Simulation summary

We ran r2SCAN+rVV10 on MnGe3Se4 (R3m) and found that its unit-cell volume (hexagonal axes) is 520.3 Å³ and its number of formula units Z is 3.
When tetragonal LaCuOS (lanthanum copper oxysulfide) (P4/nmm) is calculated with r2SCAN, the unit-cell volume (Z = 2) is 134.8 Å³.
When Ti3Cr2Ge3 (P63/mcm) is calculated with PBEsol, the unit cell volume (Z = 2) is 225.6 Å³ and the volume per atom is 14.10 Å³.
When tetragonal CsO<sub>2</sub>Sc (I-42d) is calculated with r2SCAN, the volume of the unit cell (Z = 4) is 331.0 Å³.
When tetragonal Na<sub>2</sub>O (disodium oxide) (P4<sub>2</sub>/mnm) is calculated with LDA, the cell volume V is 93.08 Å³ and the number of formula units Z is 2.
When CrRu2Rh2 (Cmcm) is calculated with r2SCAN, the cell volume (20 atoms) is 269.8 Å³.
When monoclinic AlAs<sub>2</sub>Ga<sub>5</sub>PSb<sub>3</sub> (Cm) is calculated with HSE06, the unit-cell volume (Z = 2) is 607.6 Å³.
When Ni3AuIn4 (Im-3m) is calculated with PBEsol, the cell volume V is 258.4 Å³, the number of atoms in the cell is 16 and the volume per atom is 16.15 Å³.
When tetragonal Cu<sub>3</sub>O<sub>12</sub>ReSr<sub>4</sub> (I4/mmm) is calculated with r2SCAN+U, the cell volume (40 atoms) is 472.0 Å³ and the volume per atom is 11.80 Å³.
We ran PBE on monoclinic InO<sub>3</sub>Sc (C2/m) and found that its unit cell volume is 258.1 Å³ and its number of atoms in the cell is 20.
When monoclinic K<sub>3</sub>Np<sub>2</sub>S<sub>6</sub>Tl (C2/m) is calculated with r2SCAN+rVV10, the unit cell volume is 656.6 Å³, the number of formula units Z is 2 and the volume per atom is 27.36 Å³.
When CsICl6 (R-3m) is calculated with PBEsol, the conventional cell volume (hexagonal axes) is 768.6 Å³ and the number of formula units Z is 3.
When tetragonal In<sub>5</sub>Ir (I4/mcm) is calculated with r2SCAN, the volume of the unit cell is 543.4 Å³ and the number of atoms in the cell is 24.
We ran PBEsol on cubic AuTiV<sub>2</sub> (F-43m) and found that its cell volume V is 233.2 Å³ and its number of atoms in the cell is 16.
We ran PET-OMAD-S (machine-learned potential) on cubic Ca<sub>3</sub>Cl<sub>3</sub>P and found that its unit cell volume is 177.6 Å³ and its number of atoms in the cell is 7.
When CuPt-ordered As<sub>2</sub>GaIn is calculated with CHGNet 0.3.0 (machine-learned potential), the cell volume V (hexagonal axes) is 319.6 Å³ and the number of atoms in the cell is 12.
When tetragonal AgF<sub>4</sub>Sb (P4/mmm) is calculated with SevenNet-l3i5 (machine-learned potential), the volume of the conventional unit cell is 91.40 Å³ and the number of atoms in the cell is 6.
When W2IrRh (Cmmm) is calculated with BLYP, the unit cell volume is 125.4 Å³, the number of atoms in the cell is 8 and the volume per atom is 15.68 Å³.
We ran HSE06 on rhombohedral Ir<sub>4</sub>SSb<sub>4</sub>Se<sub>3</sub> (R3) and found that its cell volume (hexagonal axes) is 698.6 Å³ and its number of atoms in the cell is 36.
We ran vdW-DF3-opt2 on PtTe2 (P-3m1) and found that its volume of the conventional unit cell is 74.91 Å³, its number of atoms in the cell is 3 and its volume per atom is 24.97 Å³.
We ran MACE-MPA-0 (machine-learned potential) on rhombohedral Hf<sub>3</sub>La<sub>4</sub>O<sub>14</sub>Ti (R-3m) and found that its unit-cell volume (hexagonal axes) is 924.9 Å³ and its number of atoms in the cell is 66.
When orthorhombic P<sub>3</sub>Th<sub>2</sub>Y (Immm) is calculated with r2SCAN, the conventional cell volume is 294.6 Å³, the number of formula units Z is 2 and the volume per atom is 24.55 Å³.
We ran PBEsol on zinc-blende mercuric selenide and found that its cell volume V (8 atoms) is 232.2 Å³.
We ran PBEsol on tetragonal Al<sub>4</sub>As<sub>5</sub>B (I-4m2) and found that its cell volume (20 atoms) is 419.0 Å³.
When Mn3Fe5 (R32) is calculated with PBEsol (remark: doubtful: the cell isn't fully relaxed), the unit-cell volume (hexagonal axes) is 249.9 Å³ and the number of atoms in the cell is 24.
When monoclinic Ag<sub>2</sub>BeBrI<sub>3</sub> (Cm) is calculated with PET-OMAD-S (machine-learned potential), the unit cell volume is 451.9 Å³ and the number of formula units Z is 2.
When tetragonal HgPdZr<sub>4</sub> (P4/mmm) is calculated with BEEF-vdW, the cell volume (6 atoms) is 130.0 Å³.
We ran PET-OMAD-S (machine-learned potential) on Sn3SiGe2C6 (Cm) and found that its volume of the unit cell is 327.1 Å³, its number of formula units Z is 2 and its volume per atom is 13.63 Å³.
We ran r2SCAN on 3R-silver nickel oxide (R-3m) and found that its unit cell volume (hexagonal axes) is 135.7 Å³ and its number of atoms in the cell is 12.
When Ir5Ni7 (P3m1) is calculated with PBEsol, the volume of the conventional unit cell (Z = 1) is 146.8 Å³.
We ran MACE-MPA-0 (machine-learned potential) on monoclinic KNaO<sub>4</sub>Zn<sub>3</sub> (Cm) and found that its volume of the conventional unit cell (Z = 2) is 254.9 Å³ and its volume per atom is 14.16 Å³.
We ran HSE06 on orthorhombic CaMg<sub>2</sub>PdPt (Cmcm) and found that its unit cell volume is 416.9 Å³ and its number of formula units Z is 4.